Simulation summary

[r2SCAN] Cd2MgSeTe2 (Imm2): conventional cell volume (Z = 2) = 387.1 Å³
[MACE-MPA-0 (machine-learned potential)] Mn3Ge (Fm-3m): conventional cell volume = 192.2 Å³, number of formula units Z = 4
[r2SCAN] MgNb2N4 (Cc): conventional cell volume = 346.9 Å³, number of formula units Z = 4
[PBEsol] Pd2Pb (P6_3/mmc): conventional cell volume (6 atoms) = 104.9 Å³, volume per atom = 17.48 Å³
[PET-OMat-S+D3(BJ) (machine-learned potential)] Rb2CsRhF6 (Fm-3m): conventional cell volume = 844.5 Å³, number of atoms in the cell = 40
[PBEsol] FeNi2Ge (P4/mmm) (remark: not the ground state): conventional cell volume (4 atoms) = 44.69 Å³
[r2SCAN] Ca2MnOsO6 (P2_1/c): conventional cell volume (Z = 2) = 227.0 Å³
[r²SCAN+rVV10] BaSrSn (P4/nmm): conventional cell volume (Z = 2) = 251.4 Å³, volume per atom = 41.90 Å³
[PET-OMAD-S+D3(BJ) (machine-learned potential)] TaSbO5 (I4mm): conventional cell volume = 256.1 Å³, number of atoms in the cell = 14, volume per atom = 18.29 Å³
[PBE+U] Cs2Co2P2O7 (Imm2): conventional cell volume (26 atoms) = 464.4 Å³
[HSE06] Sr3AsClBr2 (P4/mmm): conventional cell volume (7 atoms) = 239.8 Å³
[PET-OMat-S (machine-learned potential)] NiRu2 (Immm): conventional cell volume (6 atoms) = 77.07 Å³, volume per atom = 12.84 Å³
[r2SCAN] Ca4IrSb (C2/c): conventional cell volume = 719.5 Å³, number of atoms in the cell = 24
[LDA] CuInTe2 (R3m): conventional cell volume (hexagonal axes) = 339.6 Å³, number of formula units Z = 3
[MACE-MPA-0 (machine-learned potential)] HfV (R-3m): conventional cell volume (hexagonal axes, Z = 3) = 109.3 Å³, volume per atom = 18.21 Å³
[r²SCAN+rVV10] Pt3Tl2Sn (P6_3/mmc): conventional cell volume (12 atoms) = 253.6 Å³, volume per atom = 21.13 Å³
[rev-vdW-DF2] zinc-blende CdS (F-43m): conventional cell volume = 204.6 Å³, number of atoms in the cell = 8
[r2SCAN] La2Zn (Cmcm): conventional cell volume (12 atoms) = 363.1 Å³
[r2SCAN] NbRe (Cmmm): conventional cell volume = 64.48 Å³, number of atoms in the cell = 4
[r²SCAN+U+rVV10] NaCuNpCl6 (P-31c): conventional cell volume (Z = 2) = 446.0 Å³, volume per atom = 24.78 Å³
[PBEsol] MgRh3B (P6_3/mmc): conventional cell volume (Z = 2) = 130.6 Å³
[HSE06] NaCl-type CsF: conventional cell volume = 223.2 Å³, number of atoms in the cell = 8
[PET-OMAD-S (machine-learned potential)] chalcopyrite AgTlSe2: conventional cell volume = 454.1 Å³, number of atoms in the cell = 16
[r²SCAN+rVV10] Sc5N4 (R-3m): conventional cell volume (hexagonal axes, Z = 3) = 346.7 Å³, volume per atom = 12.84 Å³
[PBE] FeCoSi6P6 (P2_1): conventional cell volume (Z = 2) = 436.5 Å³, volume per atom = 15.59 Å³
[PET-OMat-S+D3(BJ) (machine-learned potential)] ScAgSTe (Pmm2): conventional cell volume (Z = 1) = 88.64 Å³, volume per atom = 22.16 Å³
[r²SCAN+rVV10] As2O5 (P212121): conventional cell volume = 338.0 Å³, number of atoms in the cell = 28
[OFR2] CoAl (P2_13): conventional cell volume (Z = 4) = 93.34 Å³
[OFR2] HfAuGa (P-62m): conventional cell volume = 158.9 Å³, number of formula units Z = 3
[optB86b-vdW] LiSrAl3N4 (P-1): conventional cell volume (36 atoms) = 416.2 Å³
[r²SCAN+rVV10] CsLiMgI4 (I222): conventional cell volume = 604.8 Å³, number of atoms in the cell = 14
[PBEsol] Ti3Sn5O16 (C2): conventional cell volume = 543.6 Å³, number of formula units Z = 2